{"formula": "Li3SrCaPN4", "sg": "P21, No. 4", "case": "site: Sr", "xc": "an estimate of Ce³⁺'s light (r2SCAN+U ΔSCF and a learned potential's force constants)", "estimated ΔE_Stokes(Ce³⁺) [eV]": 0.28, "est. emission FWHM per band (Ce³⁺ doublet, 300 K) [meV]": 219}